Fr4CdNi3F12 in #166 / r2SCAN+U / field gradient Vzz (Cd) 2.67 ×10²¹ V/m² / field gradient's asymmetry (Cd) 0.00
Pd3SbP in #14 / DFT (r2SCAN) / field gradient Vzz (Sb) -6.27 ×10²¹ V/m² / field gradient's asymmetry (Sb) 0.43 / quadrupole coupling size (Sb) 82.4 MHz / highest NQR line (Sb) 23.9 MHz / field gradient Vzz (P) 4.23 ×10²¹ V/m² / field gradient's asymmetry (P) 0.47
Pr2Co2SiC in Immm / DFT (r2SCAN) / field gradient Vzz (C) -2.85 ×10²¹ V/m² / field gradient's asymmetry (C) 0.22
CsPtUO6 in #74 / DFT (r2SCAN) / field gradient Vzz (Cs) 1.52 ×10²¹ V/m² / field gradient's asymmetry (Cs) 0.93 / quadrupole coupling size (Cs) 0.126 MHz / highest NQR line (Cs) 0.024 MHz
Ca2Rh2Ge in C2/c / DFT (r2SCAN) / field gradient Vzz (Ge) -9.08 ×10²¹ V/m² / field gradient's asymmetry (Ge) 0.54 / quadrupole coupling size (Ge) 43.0 MHz / highest NQR line (Ge) 7.00 MHz
LaY6Sc2 in #189 / DFT (r2SCAN) / field gradient Vzz (La) 1.41 ×10²¹ V/m² / field gradient's asymmetry (La) 0.00 / quadrupole coupling size (La) 7.04 MHz / highest NQR line (La) 1.51 MHz / field gradient Vzz (Sc) 0.11 ×10²¹ V/m² / field gradient's asymmetry (Sc) 0.00
Rb2SrThO4 in #10 / DFT (r2SCAN) / field gradient Vzz (Sr) 9.58 ×10²¹ V/m² / field gradient's asymmetry (Sr) 0.29 / quadrupole coupling size (Sr) 70.6 MHz / highest NQR line (Sr) 11.7 MHz / field gradient Vzz (Th) 52.9 ×10²¹ V/m² / field gradient's asymmetry (Th) 0.12
Rh2CrGa in #139 / DFT (r2SCAN) / field gradient Vzz (Rh) 3.44 ×10²¹ V/m² / field gradient's asymmetry (Rh) 0.04 / field gradient Vzz (Cr) -0.61 ×10²¹ V/m² / field gradient's asymmetry (Cr) 0.59 / quadrupole coupling size (Cr) 2.20 MHz / highest NQR line (Cr) 1.16 MHz
Co5CuGa6 in #10 / DFT (r2SCAN) / field gradient Vzz (Cu) -1.28 ×10²¹ V/m² / field gradient's asymmetry (Cu) 0.48 / quadrupole coupling size (Cu) 6.78 MHz / highest NQR line (Cu) 3.52 MHz
Sr2CuO2IBr in #107 / r2SCAN+U+rVV10 / field gradient Vzz (Cu) -10.3 ×10²¹ V/m² / field gradient's asymmetry (Cu) 0.00 / quadrupole coupling size (Cu) 54.7 MHz / highest NQR line (Cu) 27.4 MHz / field gradient Vzz (O) 10.8 ×10²¹ V/m² / field gradient's asymmetry (O) 0.29
ordered Ba0.25Sr0.75I2 in #166 / r2SCAN+rVV10 / field gradient Vzz (Ba) 3.80 ×10²¹ V/m² / field gradient's asymmetry (Ba) 0.00 / quadrupole coupling size (Ba) 21.7 MHz / highest NQR line (Ba) 10.8 MHz / field gradient Vzz (Sr) 1.77 ×10²¹ V/m² / field gradient's asymmetry (Sr) 0.33
YPd4Si2 in #136 / DFT (r2SCAN) / field gradient Vzz (Si) -0.67 ×10²¹ V/m² / field gradient's asymmetry (Si) 0.13
C29H29NO8S2 in #1 / r2SCAN+rVV10 / field gradient Vzz (N) -11.6 ×10²¹ V/m² / field gradient's asymmetry (N) 0.07 / quadrupole coupling size (N) 5.72 MHz / highest NQR line (N) 4.39 MHz
ThH2Br2 in R-3m / r2SCAN+rVV10 / field gradient Vzz (Th) 33.3 ×10²¹ V/m² / field gradient's asymmetry (Th) 0.00 / quadrupole coupling size (Th) 2506 MHz / highest NQR line (Th) 752 MHz / field gradient Vzz (H) -0.54 ×10²¹ V/m² / field gradient's asymmetry (H) 0.00
K4Pa3ZrTe8 in #166 / r2SCAN+rVV10 / field gradient Vzz (Zr) -2.43 ×10²¹ V/m² / field gradient's asymmetry (Zr) 0.00 / quadrupole coupling size (Zr) 10.3 MHz / highest NQR line (Zr) 3.10 MHz
La2CuIn in P4/mmm / DFT (r2SCAN) / field gradient Vzz (La) -0.64 ×10²¹ V/m² / field gradient's asymmetry (La) 0.00 / quadrupole coupling size (La) 3.18 MHz / highest NQR line (La) 0.681 MHz / field gradient Vzz (Cu) 0.73 ×10²¹ V/m² / field gradient's asymmetry (Cu) 0.00
ordered ScMg0.25Zn0.75 in #166 / DFT (r2SCAN) / field gradient Vzz (Mg) -0.45 ×10²¹ V/m² / field gradient's asymmetry (Mg) 0.00 / quadrupole coupling size (Mg) 2.16 MHz / highest NQR line (Mg) 0.647 MHz
Hf3CoNi2Al3 in P-62m / DFT (r2SCAN) / field gradient Vzz (Al) 0.36 ×10²¹ V/m² / field gradient's asymmetry (Al) 0.12 / quadrupole coupling size (Al) 1.28 MHz / highest NQR line (Al) 0.383 MHz
RbNaInF5 in #15 / DFT (r2SCAN) / field gradient Vzz (Rb) 5.62 ×10²¹ V/m² / field gradient's asymmetry (Rb) 0.61 / quadrupole coupling size (Rb) 18.2 MHz / highest NQR line (Rb) 9.63 MHz / field gradient Vzz (Na) 1.04 ×10²¹ V/m² / field gradient's asymmetry (Na) 0.16
NaAg2TcCl8 in #10 / r2SCAN+rVV10 / field gradient Vzz (Na) 0.49 ×10²¹ V/m² / field gradient's asymmetry (Na) 0.06 / quadrupole coupling size (Na) 1.23 MHz / highest NQR line (Na) 0.616 MHz / field gradient Vzz (Ag) -2.45 ×10²¹ V/m² / field gradient's asymmetry (Ag) 0.08
Mg2Mn3AlS8 in #12 / DFT (r2SCAN) / field gradient Vzz (Mg) 0.48 ×10²¹ V/m² / field gradient's asymmetry (Mg) 0.09 / quadrupole coupling size (Mg) 2.31 MHz / highest NQR line (Mg) 0.691 MHz / field gradient Vzz (Al) -0.88 ×10²¹ V/m² / field gradient's asymmetry (Al) 0.23
Pd8SiSb2 in #12 / DFT (r2SCAN) / field gradient Vzz (Si) 2.32 ×10²¹ V/m² / field gradient's asymmetry (Si) 0.48 / field gradient Vzz (Sb) -2.69 ×10²¹ V/m² / field gradient's asymmetry (Sb) 0.90 / quadrupole coupling size (Sb) 35.3 MHz / highest NQR line (Sb) 9.48 MHz
Sc6AlTe2 in #189 / DFT (r2SCAN) / field gradient Vzz (Al) -2.15 ×10²¹ V/m² / field gradient's asymmetry (Al) 0.00 / quadrupole coupling size (Al) 7.61 MHz / highest NQR line (Al) 2.28 MHz / field gradient Vzz (Te) -2.47 ×10²¹ V/m² / field gradient's asymmetry (Te) 0.00
C15H19IN2O4S2 in #1 / r2SCAN+rVV10 / field gradient Vzz (I) 4.74 ×10²¹ V/m² / field gradient's asymmetry (I) 0.66 / quadrupole coupling size (I) 78.8 MHz / highest NQR line (I) 22.1 MHz
La4SbP2O in Cmcm / r2SCAN+rVV10 / field gradient Vzz (Sb) 13.7 ×10²¹ V/m² / field gradient's asymmetry (Sb) 0.24 / quadrupole coupling size (Sb) 179 MHz / highest NQR line (Sb) 53.2 MHz / field gradient Vzz (P) 0.61 ×10²¹ V/m² / field gradient's asymmetry (P) 0.19
La3FeSiS7 in #173 / DFT (r2SCAN) / field gradient Vzz (La) -10.1 ×10²¹ V/m² / field gradient's asymmetry (La) 0.88 / quadrupole coupling size (La) 50.3 MHz / highest NQR line (La) 9.88 MHz / field gradient Vzz (Fe) 7.07 ×10²¹ V/m² / field gradient's asymmetry (Fe) 0.00
Ag2GaSnTe4 in #42 / r2SCAN+rVV10 / field gradient Vzz (Ag) 1.88 ×10²¹ V/m² / field gradient's asymmetry (Ag) 0.41 / field gradient Vzz (Ga) -1.18 ×10²¹ V/m² / field gradient's asymmetry (Ga) 0.44 / quadrupole coupling size (Ga) 4.86 MHz / highest NQR line (Ga) 2.51 MHz
NaBaAgGeS4 in #82 / DFT (r2SCAN) / field gradient Vzz (Ba) -4.76 ×10²¹ V/m² / field gradient's asymmetry (Ba) 0.00 / quadrupole coupling size (Ba) 27.2 MHz / highest NQR line (Ba) 13.6 MHz / field gradient Vzz (Ge) 1.39 ×10²¹ V/m² / field gradient's asymmetry (Ge) 0.00
κ-Hf9Mo4As / DFT (r2SCAN) / field gradient Vzz (As) -7.08 ×10²¹ V/m² / field gradient's asymmetry (As) 0.00 / quadrupole coupling size (As) 53.2 MHz / highest NQR line (As) 26.6 MHz
YSc3Ir4 in P4/mmm / DFT (r2SCAN) / field gradient Vzz (Y) -1.81 ×10²¹ V/m² / field gradient's asymmetry (Y) 0.00
KNa2AgBr4 in #63 / r2SCAN+rVV10 / field gradient Vzz (K) -0.58 ×10²¹ V/m² / field gradient's asymmetry (K) 0.29 / quadrupole coupling size (K) 0.847 MHz / highest NQR line (K) 0.429 MHz / field gradient Vzz (Na) 0.42 ×10²¹ V/m² / field gradient's asymmetry (Na) 0.30
RhPd5 in #123 / DFT (r2SCAN) / field gradient Vzz (Rh) -2.09 ×10²¹ V/m² / field gradient's asymmetry (Rh) 0.00